| crystal | symmetry | functional | shear modulus [GPa] | Young's modulus [GPa] |
|---|---|---|---|---|
| B3K2MgP5 | #4 | r²SCAN+rVV10 | 33.1 | 82.8 |